Simulation summary

- fluorite CaF2, (311) surface, 9.8 Å slab: SG4 conduction band minimum below the vacuum level 1.31 eV
- Mo2 Ni3 O11 Te1 [C2/m], (11-1) surface, top layer O, then NiO, O and NiO2, from the bulk band edges: r²SCAN+U conduction band minimum below the vacuum level 3.97 eV
- SbSiTe3 [R-3], (0001) surface, ending in 3 Te over Si, from the bulk band edges: HSE06 hybrid DFT conduction band minimum below the vacuum level 3.92 eV
- Co1 Na6 S4 [P6_3mc], (11-20) surface, top layer Na (out of NaS), then S (out of NaS), Na, Na2CoS2, Na, NaS, NaS and Na, from the bulk band edges: HSE06 hybrid DFT conduction band minimum below the vacuum level 0.81 eV